{"compound": "TaZrCoSi2", "space_group": "C2/m", "method": "DFT (r2SCAN)", "volume of the conventional unit cell [Å³]": 297.2, "number of atoms in the cell": 20}
{"compound": "c-BN", "method": "DFT (LDA)", "unit-cell volume (8 atoms) [Å³]": 45.90}
{"compound": "orthorhombic GaLaO3", "method": "DFT (r2SCAN)", "unit-cell volume [Å³]": 236.4, "number of atoms in the cell": 20, "volume per atom [Å³]": 11.82}
{"compound": "NaCl-type BiLu", "method": "vdW-DF-cx", "volume of the unit cell (8 atoms) [Å³]": 233.1, "volume per atom [Å³]": 29.14}
{"compound": "GaIrNiFe", "space_group": "F-43m", "method": "DFT (r2SCAN)", "volume of the unit cell [Å³]": 205.3, "number of atoms in the cell": 16, "volume per atom [Å³]": 12.83}
{"compound": "In4YbNa", "space_group": "P-6m2", "method": "DFT-PBE", "unit cell volume (6 atoms) [Å³]": 163.4, "volume per atom [Å³]": 27.24}
{"compound": "SnGa2MgO6", "space_group": "R3", "method": "SevenNet-0 (machine-learned potential)", "unit cell volume (hexagonal axes) [Å³]": 325.8, "number of formula units Z": 3, "volume per atom [Å³]": 10.86}
{"compound": "ZnFe2", "space_group": "P-3m1", "method": "DFT (r2SCAN)", "unit-cell volume [Å³]": 37.56, "number of atoms in the cell": 3}
{"compound": "Co3WSi4", "space_group": "R3", "method": "PET-OMat-S (machine-learned potential)", "cell volume (hexagonal axes, Z = 3) [Å³]": 292.8, "volume per atom [Å³]": 12.20}
{"compound": "AlScBi2O6", "space_group": "R3", "method": "DFT (r2SCAN)", "unit-cell volume (hexagonal axes, 30 atoms) [Å³]": 372.7, "volume per atom [Å³]": 12.42}
{"compound": "NbLiO3", "space_group": "P4mm", "method": "SCAN", "cell volume V [Å³]": 64.00, "number of formula units Z": 1}
{"compound": "In4Na4As3P", "space_group": "P1", "method": "DFT (r2SCAN)", "cell volume [Å³]": 318.0, "number of atoms in the cell": 12}